First-principles data

K3MnCr2Se6 in C2/m | r2SCAN | ρλ figure of merit along the worst transport axis: 261 ×10⁻¹⁶ Ω m² | current spin polarization: 100 %
RuIrO4 in I41md | r2SCAN | ρλ figure of merit along the worst transport axis: 50.4 ×10⁻¹⁶ Ω m²
Sc2AlGe2 in C2/m | r2SCAN | ρλ figure of merit along the worst transport axis: 34.6 ×10⁻¹⁶ Ω m²
Y9Mg5Ni4 in P4/mmm | r2SCAN | ρλ figure of merit along the worst transport axis: 33.4 ×10⁻¹⁶ Ω m²
Tl2GaCrO6 in C2/m | r2SCAN | ρλ figure of merit along the worst transport axis: 851 ×10⁻¹⁶ Ω m²
HfZrPd4Zn2 in P4/mmm | r2SCAN | ρλ figure of merit along the worst transport axis: 10.7 ×10⁻¹⁶ Ω m²
MnCoAl2 in I4/mmm | r2SCAN | ρλ figure of merit along the worst transport axis: 26.2 ×10⁻¹⁶ Ω m²
La2Pt3Ga4Al in P-4m2 | r2SCAN | ρλ figure of merit along the worst transport axis: 35.3 ×10⁻¹⁶ Ω m²
Hf2PdSi2 in Immm | r2SCAN | ρλ figure of merit along the worst transport axis: 17.1 ×10⁻¹⁶ Ω m²
Gd2YIrAu2In3 in Amm2 | r2SCAN | ρλ figure of merit along the worst transport axis: 34.9 ×10⁻¹⁶ Ω m²
TiCoPtCu in Pmmm | r2SCAN | ρλ figure of merit along the worst transport axis: 37.6 ×10⁻¹⁶ Ω m²
Mg5Zn2Ga5 in C2/m | r2SCAN | ρλ figure of merit along the worst transport axis: 12.3 ×10⁻¹⁶ Ω m²
Sc5Zr in Amm2 | r2SCAN | ρλ figure of merit along the worst transport axis: 47.7 ×10⁻¹⁶ Ω m² | current spin polarization: 0.0 %
Ca2PtZn2 in C2/c | r2SCAN | ρλ figure of merit along the worst transport axis: 27.1 ×10⁻¹⁶ Ω m²
Hf2Ta2AlC3 in P63/mmc | r2SCAN | ρλ figure of merit along the worst transport axis: 66.9 ×10⁻¹⁶ Ω m²
Sr3Pt5In6 in Pmmn | r2SCAN | ρλ figure of merit along the worst transport axis: 46.9 ×10⁻¹⁶ Ω m²
Hf2ZrGa4 in I4/mmm | r2SCAN | ρλ figure of merit along the worst transport axis: 17.6 ×10⁻¹⁶ Ω m²
Y3MgIr2PtZn2 in Amm2 | r2SCAN | ρλ figure of merit along the worst transport axis: 23.4 ×10⁻¹⁶ Ω m²
La4BiSb2P in P2/m | r2SCAN+rVV10 | ρλ figure of merit along the worst transport axis: 306 ×10⁻¹⁶ Ω m²
Y2B5 in C2/c | r2SCAN | ρλ figure of merit along the worst transport axis: 46.2 ×10⁻¹⁶ Ω m²
Zr6PtZn in I4/mmm | r2SCAN | ρλ figure of merit along the worst transport axis: 24.8 ×10⁻¹⁶ Ω m²
Ni2AgAl3 in P4/mmm | r2SCAN | ρλ figure of merit along the worst transport axis: 10.2 ×10⁻¹⁶ Ω m²
ordered Ta0.5Nb2.5Rh in P-4m2 | r2SCAN | ρλ figure of merit along the worst transport axis: 16.0 ×10⁻¹⁶ Ω m²
CePdIn in P-62m | r2SCAN | ρλ figure of merit along the worst transport axis: 29.5 ×10⁻¹⁶ Ω m²
VWCr2 in P4/mmm | r2SCAN | ρλ figure of merit along the worst transport axis: 9.40 ×10⁻¹⁶ Ω m² | current spin polarization: -29 %
Cu2Se3 in Fdd2 | r2SCAN | ρλ figure of merit along the worst transport axis: 77.4 ×10⁻¹⁶ Ω m²
Nb5Al3 in I4/mcm | r2SCAN | ρλ figure of merit along the worst transport axis: 31.1 ×10⁻¹⁶ Ω m²
Yb2CdO2(SO4) in P-1 | r2SCAN | ρλ figure of merit along the worst transport axis: 354 ×10⁻¹⁶ Ω m² | current spin polarization: -100 %
LaPd2Cu in Pnma | r2SCAN | ρλ figure of merit along the worst transport axis: 35.4 ×10⁻¹⁶ Ω m²
RhAu2Bi8 in C2/m | r2SCAN+rVV10 | ρλ figure of merit along the worst transport axis: 26.9 ×10⁻¹⁶ Ω m²
Sc5Ru4Hg in P4/mmm | r2SCAN | ρλ figure of merit along the worst transport axis: 13.4 ×10⁻¹⁶ Ω m²
YIrAl11 in C2/m | r2SCAN | ρλ figure of merit along the worst transport axis: 16.8 ×10⁻¹⁶ Ω m²